Calculated properties

InN3ScY (#44), -1.5% biaxial strain in (001), no Poisson relaxation
functional: SCAN
computed smallest direct gap: 1.879 eV

Ba3FeBi2O9 (P-3m1), at 1.5 GPa
functional: OFR2
density of states within about 0.4 eV of the Fermi level: 0.127 states/eV per atom
spin polarisation near the Fermi level: 20.64 %
largest spin moment on one atom: 3.588 μB

Fe4IrRh3 (#47)
functional: DFT (r2SCAN)
magnetisation: 1.91 T
spin polarisation at Fermi level: -81 %

Al16Rh7Sc6 (#225)
functional: DFT (r2SCAN)
superconducting gap: 0.036 meV
London penetration depth: 110 nm
coherence length: 1200 nm
Sommerfeld coefficient with phonon enhancement: 34 mJ/(K² mol of formula units)
states of both spins at Fermi level: 0.36 per eV per atom
plasma energy: 2.2 eV

TiNbC (P3m1), P3m1 order with 50% unlike pairs
functional: hybrid DFT (HSE06)
computed band gap: 0.00 eV

FeO24P6Ti4 (#2)
functional: r2SCAN+U
electrons per atom (filled shells, Fe 3d): 6.1
band centre from the valence band top (filled shells, Fe 3d): -3.29 eV
electrons per atom (filled shells, Ti 3d): 1.9
band centre from the valence band top (filled shells, Ti 3d): -4.80 eV
electrons per atom (filled shells, P 3p): 1.0
band centre from the valence band top (filled shells, P 3p): -6.09 eV

CaBi2O4 (C2/c), (10-1) surface, ending in O over O and Ca2Bi2, from the bulk band edges
functional: DFT (r2SCAN)
surface electron affinity: 2.15 eV

FeNp2N3 (Immm)
functional: DFT (r2SCAN)
interband ε2 (0.5 eV): 30
interband ε2 (0.75 eV): 21
interband ε2 (1 eV): 19
interband ε2 (1.25 eV): 17
interband ε2 (1.5 eV): 16
interband ε2 (2 eV): 8.5

C2SbSc4 (#63)
functional: DFT (r2SCAN)
electrons outside the atoms per formula unit: 0.06

lanthanum orthoantimonate (#14), valence-band holes
functional: HSE06+SOC
highest power factor over relaxation time (300 K): 14 ×10¹⁰ W/(m K² s)
highest power factor over relaxation time (600 K): 25 ×10¹⁰ W/(m K² s)
highest power factor over relaxation time (900 K): 26 ×10¹⁰ W/(m K² s)

FeNi (#51)
functional: DFT (r2SCAN)
mean Bader charge (Fe): 0.36 e
mean Bader charge (Ni): -0.36 e

Sr2ZnBi5 (I4mm)
functional: r2SCAN+rVV10
shear modulus: 12.1 GPa
Young's modulus: 31.5 GPa
Poisson ratio: 0.30
density: 8.61 g/cm³
hydrostatic bulk modulus: 26.2 GPa
universal anisotropy index: 1.0